According to DFT (LDA), AuCuInGaTe4 in I-4, tetragonal has a cell volume V (16 atoms) of 460.4 Å³. At the DFT (r2SCAN) level, Li3BaHoO4 in Pnma, orthorhombic shows a cell volume V (36 atoms) of 440.3 Å³ and a volume per atom of 12.23 Å³. At the DFT (r2SCAN) level, Sc2FeCoC2 in P42/mcm, tetragonal shows a cell volume V (12 atoms) of 159.1 Å³. At the r²SCAN+rVV10 level, KInSn2S6 in P1, triclinic shows a cell volume V (Z = 1) of 273.2 Å³. According to DFT (LDA), delafossite PdCoO2 has a cell volume V (hexagonal axes) of 117.7 Å³ and a number of formula units Z of 3. At the EAM (force field) level, NiPd in R-3m, rhombohedral shows a cell volume V (hexagonal axes, Z = 3) of 79.22 Å³. According to DFT-PBEsol, NaKGeF6 in F-43m has a cell volume V (36 atoms) of 543.0 Å³. According to AM05, chalcopyrite magnesium silicon phosphide has a cell volume V (Z = 4) of 337.5 Å³. At the r²SCAN+rVV10 level, TeSe in Fm-3m, cubic shows a cell volume V of 213.6 Å³ and a number of atoms in the cell of 8. At the DFT-PBEsol level, half-Heusler YNiBi in F-43m shows a cell volume V (Z = 4) of 261.0 Å³ and a volume per atom of 21.75 Å³. According to DFT (r2SCAN), Lu2Tl in P63/mmc has a cell volume V of 155.9 Å³ and a number of atoms in the cell of 6. According to DFT (r2SCAN), ZnRh3O6 in Cmmm, orthorhombic has a cell volume V (Z = 2) of 218.6 Å³. At the DFT (LDA) level, diamond-cubic Ge in Fd-3m shows a cell volume V (8 atoms) of 181.0 Å³. At the DFT (r2SCAN) level, Fe2Al5Ge3 in Pmma, orthorhombic shows a cell volume V of 330.2 Å³ and a number of formula units Z of 2. At the r²SCAN+D3(BJ) level, AlAs in Pa-3 shows a cell volume V of 332.8 Å³, a number of formula units Z of 8 and a volume per atom of 20.80 Å³. At the DFT-PBE level, NdNiGa in P-62m, hexagonal shows a cell volume V of 174.0 Å³, a number of formula units Z of 3 and a volume per atom of 19.33 Å³. At the PET-OMAD-S (machine-learned potential) level, CsNaBi3 in Fmmm, orthorhombic shows a cell volume V (40 atoms) of 1652 Å³. At the SCAN level, CsMnSb in P4/nmm, tetragonal shows a cell volume V of 203.3 Å³ and a number of formula units Z of 2. At the PBE+D3(BJ) level, SbOBr in P4/nmm shows a cell volume V (Z = 2) of 119.0 Å³ and a volume per atom of 19.83 Å³. At the DFT (r2SCAN) level, ThCr2Si2-type SrCo2Si2 in I4/mmm, tetragonal shows a cell volume V of 165.3 Å³ and a number of atoms in the cell of 10. At the DFT (r2SCAN) level, LaIrCu4 in Cmmm, orthorhombic shows a cell volume V of 187.6 Å³ and a number of atoms in the cell of 12. At the DFT (r2SCAN) level, La6FeCoSn2 in I4mm, tetragonal shows a cell volume V (20 atoms) of 582.0 Å³. According to SevenNet-0 (machine-learned potential), Sr2Ca2Bi2O in Imm2, orthorhombic has a cell volume V of 422.2 Å³ and a number of atoms in the cell of 14. According to BEEF-vdW, CaPt5Bi6 in R32, rhombohedral has a cell volume V (hexagonal axes) of 931.2 Å³, a number of formula units Z of 3 and a volume per atom of 25.87 Å³. At the SevenNet-l3i5 (machine-learned potential) level, B2PN in P-4m2, tetragonal shows a cell volume V of 32.76 Å³, a number of atoms in the cell of 4 and a volume per atom of 8.191 Å³. At the r²SCAN+U+rVV10 level, alpha-manganese orthosilicate shows a cell volume V of 322.3 Å³, a number of formula units Z of 4 and a volume per atom of 11.51 Å³. According to r²SCAN+rVV10, InPbCrF6 in P3, trigonal has a cell volume V (Z = 1) of 130.8 Å³. At the DFT (r2SCAN) level, AgTeO3 in P21/c, monoclinic shows a cell volume V of 603.6 Å³ and a number of atoms in the cell of 40. According to DFT (r2SCAN), Ga27As25N2 in P1, triclinic has a cell volume V (Z = 1) of 1170 Å³. At the PET-OMAD-S+D3(BJ) (machine-learned potential) level, CuPt-ordered Ga0.5Al0.5As shows a cell volume V (hexagonal axes, 12 atoms) of 265.7 Å³. According to SevenNet-l3i5 (machine-learned potential), Ca6In2O in Fm-3m, cubic has a cell volume V of 987.2 Å³ and a number of atoms in the cell of 36. According to MACE-MPA-0 (machine-learned potential), LaFeNiSi2 in I-4m2, tetragonal has a cell volume V of 163.2 Å³ and a number of atoms in the cell of 10.